First-principles data

[r2SCAN with the coupling to phonons] CuNb4Ti in P4/nmm, #129: γ (r2SCAN) = 36.87 mJ/(mol K²)
[r2SCAN with the coupling to phonons] Tc2CaSi2 in I4/mmm, #139: γ (r2SCAN) = 14.95 mJ/(mol K²)
[r2SCAN with the coupling to phonons] LiN2 in P6_3/mmc, #194: γ (r2SCAN) = 2.75 mJ/(mol K²)
[r2SCAN with the coupling to phonons] TlTh2 in I4/mcm, #140: γ (r2SCAN) = 7.71 mJ/(mol K²)